Calculated properties

TiTaMoCo in F-43m, no. 216 by SevenNet-0 (machine-learned potential) -> conventional cell volume (Z = 4) 241.5 Å³
NaAgAl2S2Te2 in C2, no. 5 by MACE-MPA-0+D3(BJ) (machine-learned potential) -> cell volume 403.8 Å³, number of formula units Z 2, volume per atom 25.24 Å³
Ta2P2TeSe in C2 by SG4 -> conventional cell volume 215.0 Å³, number of formula units Z 2
NiZrN2 in P4/mmm by r2SCAN -> unit cell volume (Z = 1) 43.08 Å³
Ni2GaSb in Pmn2_1, no. 31 by PET-MAD-S 1.6 (machine-learned potential) -> unit cell volume (Z = 2) 119.7 Å³
Al2GaP2As in P3m1 by WC -> volume of the unit cell 129.0 Å³, number of formula units Z 1
MoF6 in Pnma, no. 62 by PET-OMat-S+D3(BJ) (machine-learned potential) -> unit-cell volume (28 atoms) 417.0 Å³
SiGe in P63mc by GFN1-xTB (tight binding) -> unit cell volume (12 atoms) 277.7 Å³
LaYZn2Ga2 in P-3m1 by PBEsol -> unit cell volume 125.5 Å³, number of formula units Z 1
La3Hg2 in I4/mmm by r2SCAN -> conventional cell volume 306.8 Å³, number of formula units Z 2, volume per atom 30.68 Å³
Zr3Ni2Cu4 in P-62m by r2SCAN -> unit cell volume (9 atoms) 134.4 Å³
HfTa9Nb2C6 in Cm, no. 8 by r2SCAN -> volume of the conventional unit cell (Z = 2) 504.0 Å³
Cr2WAlN4 in P3m1 by PBEsol (remark: doubtful) -> unit cell volume 138.8 Å³, number of atoms in the cell 16
HfZr3WC5 in R3m by PET-OMAD-S (machine-learned potential) -> unit cell volume (hexagonal axes, Z = 3) 360.1 Å³, volume per atom 12.00 Å³
BaCu2O3 in I4_1/amd, no. 141 by r2SCAN -> unit cell volume 344.6 Å³, number of formula units Z 4
Ta5Mo in C2/m by r2SCAN+rVV10 -> cell volume V (Z = 2) 209.4 Å³